crystal & space group & functional & cell volume V [Å³] & number of atoms in the cell & volume per atom [Å³] \\
\hline
Ta2Nb7 intermetallic & C2/m, No. 12 & PET-OMat-S (machine-learned potential) & 329.4 & 18 & 18.30 \\